First-principles data

1. Au2FeIn (No. 47): DFT (LDA) unit-cell volume 63.97 Å³, number of formula units Z 1
2. P4Pa3 (No. 220): DFT-r2SCAN unit-cell volume 570.4 Å³, number of atoms in the cell 28
3. MgBi (P4/nmm): DFT-r2SCAN unit-cell volume (Z = 2) 108.1 Å³
4. N3NbTiV (No. 15): MACE-MPA-0 (machine-learned potential) unit-cell volume 232.4 Å³, number of atoms in the cell 24, volume per atom 9.683 Å³
5. NaCl-type thallium(I) bromide: DFT-PBE unit-cell volume 310.4 Å³, number of atoms in the cell 8, volume per atom 38.80 Å³
6. Sr3Mg2P4 (C2/m): PET-OMat-S (machine-learned potential) unit-cell volume 444.8 Å³, number of formula units Z 2, volume per atom 24.71 Å³
7. LiNi4Sb (No. 12): MACE-MPA-0 (machine-learned potential) unit-cell volume 148.2 Å³, number of formula units Z 2
8. scandium tantalate (ScTaO4) (No. 109): DFT-r2SCAN unit-cell volume 284.7 Å³, number of formula units Z 4, volume per atom 11.86 Å³
9. CaHO2V (No. 123): DFT-PBEsol (remark: not the ground state; doubtful) unit-cell volume 49.93 Å³, number of atoms in the cell 5
10. Ba4InIrO8 (No. 65): DFT-r2SCAN unit-cell volume 458.4 Å³, number of formula units Z 2
11. Cu2S3Sc (No. 12): DFT-r2SCAN unit-cell volume 444.5 Å³, number of atoms in the cell 24
12. Nb4WB6 (Cmmm): DFT-PBEsol unit-cell volume (22 atoms) 229.9 Å³
13. Ga3In2Sc3 (No. 187): PET-OMat-S (machine-learned potential) unit-cell volume (8 atoms) 173.3 Å³
14. Ag2CdGeS4 (No. 31): r2SCANh unit-cell volume 367.5 Å³, number of atoms in the cell 16
15. As2O9Th2 (No. 12): DFT-PBE unit-cell volume (26 atoms) 472.2 Å³
16. HfZr3P4 (P-6m2): DFT-PBEsol unit-cell volume 287.5 Å³, number of formula units Z 2
17. AuNaORb2 (No. 123): SevenNet-l3i5 (machine-learned potential) unit-cell volume (5 atoms) 149.6 Å³, volume per atom 29.92 Å³
18. Fe3Ta (No. 225): RPBE unit-cell volume 211.9 Å³, number of formula units Z 4
19. AgTlS2 (I-42d): PET-MAD-S 1.6 (machine-learned potential) unit-cell volume (16 atoms) 410.8 Å³
20. Cd2Ga3LiSc6 (No. 71): DFT-PBEsol unit-cell volume (24 atoms) 462.9 Å³, volume per atom 19.29 Å³
21. Al2SiO5 (Cmcm): DFT-PBEsol unit-cell volume 297.2 Å³, number of atoms in the cell 32, volume per atom 9.286 Å³
22. carbon dioxide (CO2) (No. 227): DFT (LDA) unit-cell volume 247.2 Å³, number of atoms in the cell 24
23. Al4PdSi (No. 141): DFT-r2SCAN unit-cell volume 416.9 Å³, number of atoms in the cell 24, volume per atom 17.37 Å³
24. ZrFeH (Pmma): DFT-r2SCAN unit-cell volume (Z = 2) 70.29 Å³